Simulation summary

| compound | space group | case | theory | remark | result |
|---|---|---|---|---|---|
| monoclinic ZrO₂ | P2₁/c, #14 | Oᵢ center | HSE06 | further charges may be stable | (2+/0) level relative to the valence band maximum 1.00 eV; (2+/0) level's depth below the conduction band minimum 4.26 eV; (0/2-) level relative to the valence band maximum 2.50 eV; (0/2-) level's depth below the conduction band minimum 2.76 eV |
| hexagonal BaZnBO₃F | P6̄, #174 | S_F center | r2SCAN with HSE06 band edges | further charges may be stable | (3+/1+) level relative to the valence band maximum 0.92 eV; (3+/1+) level's depth below the conduction band minimum 4.55 eV |
| rhombohedral W₂Zn₂SrBa₃O₁₂ | R3m, #160 | V_Sr center | DD-RSH-CAM | - | (2+/2-) level relative to the valence band maximum 1.87 eV; (2+/2-) level's depth below the conduction band minimum 3.69 eV |
| monoclinic Cd₃O₂S | Cc, #9 | Gd_Cd center, 4a site at (0.06, 0.23, 0.51) | r2SCAN with HSE06 band edges | further charges may be stable; 4f levels left out | (1+/0) level relative to the valence band maximum 1.13 eV; (1+/0) level's depth below the conduction band minimum 0.01 eV |
| trigonal ordered Mg₀.₅Hg₀.₅Se | P3m1, #156 | V_Se center, 1a site at (0, 0, 0.63) | r2SCAN+rVV10 with HSE06 band edges | - | (2+/0) level relative to the valence band maximum 0.60 eV; (2+/0) level's depth below the conduction band minimum 0.54 eV |
| monoclinic Ca₁₁Al₁₄O₃₂ (calcium aluminum oxide) | C2, #5 | Caᵢ center | r2SCAN with HSE06 band edges | further charges may be stable; Its formation energy is below zero at every Fermi level, so either the crystal takes up this defect in bulk, or a competing phase that would limit it isn't listed | (2+/1+) level relative to the valence band maximum 4.27 eV; (2+/1+) level's depth below the conduction band minimum 0.63 eV; (1+/0) level relative to the valence band maximum 4.79 eV; (1+/0) level's depth below the conduction band minimum 0.11 eV |
| RbYS2 | R-3m | interstitial H | r2SCAN+rVV10 with HSE06 band edges | - | (1+/1-) level relative to the valence band maximum 2.10 eV; (1+/1-) level's depth below the conduction band minimum 1.16 eV |
| orthorhombic Zn₃BeO₄ (zinc beryllium oxide) | Pmn2₁, #31 | V_O center, 4b position, fractional coordinates 0.22, 0.68, 0.6 | HSE06 | further charges may be stable | (2+/0) level relative to the valence band maximum 1.95 eV; (2+/0) level's depth below the conduction band minimum 1.54 eV |
| monoclinic ordered SnTe₀.₅S₁.₅ | C2/m, #12 | Al_Sn center, site multiplicity 4, Wyckoff letter i, coordinates 0.25, 0, 0.5 | DD-RSH-CAM | - | (1+/0) level relative to the valence band maximum 0.03 eV; (1+/0) level's depth below the conduction band minimum 1.19 eV; (0/1-) level relative to the valence band maximum 0.42 eV; (0/1-) level's depth below the conduction band minimum 0.81 eV |
| rhombohedral Na₄CdU₃N₈ (sodium cadmium uranium nitride) | R3̄m, #166 | Ni_U center | HSE06 | - | (3+/1+) level relative to the valence band maximum 0.16 eV; (3+/1+) level's depth below the conduction band minimum 2.11 eV |